DFT results

## Fr4ZnSb2 (R-3m)
r2SCAN results
volume of the unit cell (hexagonal axes): 1169 Å³
number of formula units Z: 3

## tetragonal BaCaCs4H8 (P4/nmm, #129)
r2SCAN results
volume of the unit cell: 698.6 Å³
number of formula units Z: 2

## tetragonal Au2BiBr5 (I4/m, #87)
r²SCAN+D4 results
volume of the unit cell (Z = 2): 504.6 Å³

## tetragonal Ca2Ge4IrPd3 (P-4m2, #115)
r2SCAN results
volume of the unit cell (10 atoms): 183.8 Å³
volume per atom: 18.38 Å³